Calculated properties

Task: estimate the r2SCAN+D3(BJ) result for scandium dioxide (space group C2/m, #12) (+2.4% biaxial strain in the (001) plane).
Answer: volume 10.7 Å³ per atom